DFT results

Crystal & Symmetry & System & Method & Remark & Net magnetic moment [μB per atom] \\
\hline
MnBi2 & Pnnm & on the lattice of MnSb2 & HSE06 & doubtful: it relaxed to a cell whose proportions differ from the given one's by over 8% & 1.5 \\
FePO₄ & C2 & - & mBEEF & - & 0.0 \\
Cu₂ZrAs₂ & P-3m1 & - & r2SCAN & - & 0.0 \\
ordered CrW₀.₅Mo₀.₅N₂ (11-20) surface & P-6m2 & t_film = 7.0 Å & r2SCAN & doubtful & 0.8 \\